Calculated properties

* C5H5CoN5O3 (P-1): r2SCAN+rVV10 net moment 0.00 μB per formula unit
* Mn6 P4 Zn1 (P-6m2): DFT-r2SCAN total magnetic moment 0.00 μB per formula unit
* Br1 In1 La2 Se4 (Pbam): DFT-r2SCAN magnetic moment 0.00 μB/formula unit
* Y4ScAg (P4/mmm): DFT-r2SCAN total magnetic moment per formula unit 0.71 μB